Simulation summary

r2SCAN+rVV10 gives Sr-terminated SrHfO3(101) (orthorhombic perovskite structure) covered by Pt(001) (remark: this method failed a lab check: a work of adhesion's change between two substrates) a work of separation of 1.58 J/m², a work of adhesion (at most twice the metal's surface energy) of 1.58 J/m² and a contact angle of 112 degrees. r2SCAN+rVV10 predicts that Cc Cu2GeS3(010) on F-43m CuCl(110) has a work of separation of 0.77 J/m², a shortest distance across of 2.18 Å and an interface dipole of 0.36 eV. r2SCAN+rVV10 predicts that bcc W(110)/DyH2(111) has a work of separation of 2.71 J/m², a shortest distance across of 1.89 Å and a contact potential of 1.96 eV. r2SCAN+rVV10 gives Sb2AsS2(20-1)/InP(100) a work of separation of 0.65 J/m², a shortest distance across of 2.55 Å and an interface dipole of -0.25 eV. r2SCAN+rVV10 predicts that P63/mmc MoS2(0001) on Pmc21 AlGaN2(100) [wurtzite (11-20)] has a work of separation of 0.381 J/m², a shortest distance across of 2.99 Å and an interface dipole of -0.177 eV. r2SCAN+rVV10 gives LaAlO3(10−10) (rhombohedral perovskite structure) covered by Mo(110) (remark: this method failed a lab check: a work of adhesion's change between two substrates) a work of separation of 1.69 J/m², a work of adhesion (at most twice the metal's surface energy) of 1.69 J/m² and a contact angle of 120 degrees. r2SCAN+rVV10 gives tetragonal ZrO2(001)/LaOF(001) a work of separation of 1.73 J/m², a shortest distance across of 2.15 Å and an interface dipole of 0.56 eV. r2SCAN+rVV10 gives Ima2 Ba2In2O5(100) on P63/mmc InGaO3(11-20) a work of separation of 1.58 J/m², a shortest distance across of 1.79 Å and an interface dipole of 1.40 eV. r2SCAN+rVV10 gives Fm-3m CaS(100) on P63/mmc CuScO2(11-20) a work of separation of 1.12 J/m², a shortest distance across of 2.50 Å and an interface dipole of 0.637 eV. r2SCAN+rVV10 gives Pnma Ca3SiO(001) on P21/m ZrSe3(001) a work of separation of 1.35 J/m² and a shortest distance across of 2.95 Å. r2SCAN+rVV10 gives TiB(210) (FeB structure) covered by Pb(001) a work of separation of 1.70 J/m², a work of adhesion (at most twice the metal's surface energy) of 0.93 J/m², a contact angle of 0 degrees and a spacing of 2.10 Å. r2SCAN+rVV10 predicts that VN(100)/PdS(001) (remark: this method failed a lab check: work of separation) has a work of separation of 1.40 J/m².